Computed values

Calculations on ZnSc2S4 (Pnma) with r2SCAN meta-GGA yield a shortest Zn–S distance of 2.26 Å and a shortest Sc–S distance of 2.55 Å.